{"compound": "CaScMgIn", "space_group": "F-43m", "method": "r2SCAN", "elastic stiffness C11 [GPa]": 65.9, "elastic stiffness C12 [GPa]": 37.9, "elastic stiffness C44 [GPa]": 49.5}